First-principles data

DFT-r2SCAN predicts that the tetragonal CaZnSbF (101) surface [P4/nmm, No. 129] (top layer Sb, then ZnF) has a perpendicular relaxation of the outermost antimony atoms away from the slab's central plane of 0.25 angstrom. DFT (LDA) predicts that orthorhombic AuHgGa₂ [Cmcm, No. 63] (remark: doubtful: it includes the strain energy of another functional's geometry) has a ΔEf of -0.2 eV per atom. r²SCAN and r²SCAN+rVV10 gives tetragonal MgZnSe₂ [I4̄2d, No. 122] a static dielectric constant κ of 8. r²SCAN+rVV10 predicts that tetragonal La₂SnBi₄ [I4/mmm, No. 139] has a CIE 1976 lightness of 79, an a* of 1, a b* coordinate in CIELAB colour space of -1 and a CIE 1976 a,b chroma of 1. r²SCAN with HSE06 band edges gives a largely disordered CdMg gate on a-ZrO₂, interfacial oxygen 7 nm⁻² (remark: a learned potential made the glass; doubtful) a Schottky barrier to the valence band of 3.842 eV. DFT-r2SCAN predicts that Y6CSe2S3 [C2/m] has an orbital-resolved DOS at EF for Y 4d (eV⁻¹ per Y atom) of 0.39, an orbital-resolved DOS at EF for C 2p (eV⁻¹ per C atom) of 0.068, an orbital-resolved DOS at EF for Se 4p (eV⁻¹ per Se atom) of 0.046 and an orbital-resolved DOS at EF for S 3p (eV⁻¹ per S atom) of 0.045. r²SCAN with HSE06 band edges predicts that Va_Se in tetragonal Be₅Te₃Se₂ [I4̄m2, No. 119] has a transition level ε(2+/1+) measured from the VBM of 1.28 eV, a transition level ε(2+/1+) measured down from the CBM of 1.37 eV, a transition level ε(1+/0) measured from the VBM of 1.46 eV and a transition level ε(1+/0) measured down from the CBM of 1.20 eV. r²SCAN+rVV10 with HSE06 band edges gives Te vacancy in CdZnTe2 [P3m1] (site 1b at 1/3 2/3 0.85, in the growth that favours it most) (remark: further charges may be stable) a formation energy with the Fermi level at midgap of 0.95 eV. r²SCAN+rVV10 with HSE06 band edges gives an Y₃Ge₄(001) [Cmcm]/AlInN₂(010) [Pmc2₁] [wurtzite (10-10)] Schottky contact (remark: this method failed a lab check: a barrier's change between two metals on one substrate) a Schottky barrier to the conduction band of 0.505 eV and a Schottky barrier to the valence band of 2.01 eV. DFT-HSE06 predicts that a vanadium-on-magnesium antisite defect in orthorhombic Mg₂VN₃ [Cmc2₁, No. 36] has a transition level ε(3+/2+) measured from the VBM of 0.84 eV, a transition level ε(3+/2+) measured down from the CBM of 2.22 eV, a transition level ε(2+/1+) measured from the VBM of 1.43 eV, a transition level ε(2+/1+) measured down from the CBM of 1.62 eV, a transition level ε(1+/0) measured from the VBM of 2.58 eV and a transition level ε(1+/0) measured down from the CBM of 0.47 eV. DFT-r2SCAN predicts that monoclinic BaAlBO₄ [Cm, No. 8] has a ρ of 4.19 g/cm3, a formation energy with respect to competing phases of 25 meV/atom and a cohesive energy Ec of 6.40 eV per atom. DFT-r2SCAN gives monoclinic La₂Si₃O₉ [C2/m, No. 12] an elastic constant C46 of 11.9 GPa. DFT-r2SCAN predicts that monoclinic NbAg₂Au₈ [C2/m, No. 12] has an orbital-resolved DOS at EF for Nb 4d (eV⁻¹ per Nb atom) of 1.74, an orbital-resolved DOS at EF for Ag 4d (eV⁻¹ per Ag atom) of 0.032 and an orbital-resolved DOS at EF for Au 5d (eV⁻¹ per Au atom) of 0.084. SevenNet-l3i5 (machine-learned potential) gives tetragonal LiSr₂CuO₄ [P4/mmm, No. 123] (on the lattice of LiSr2AgO4) a K0 of 65 GPa. DFT-r2SCAN gives tetragonal Ba₂Pd₆As₅ [I4/mmm, No. 139] a ΔEf of -0.7 eV per atom. DFT-r2SCAN predicts that tetragonal La₂PdAu₃Sn₄ [P4̄m2, No. 115] has an Au 5d orbital occupancy per atom of 9.6, an occupied Au 5d band center relative to the Fermi level of -5.31 eV, a Sn 5s orbital occupancy per atom of 1.5, an occupied Sn 5s band center relative to the Fermi level of -7.65 eV, a Sn 5p orbital occupancy per atom of 2.9 and an occupied Sn 5p band center relative to the Fermi level of -3.24 eV.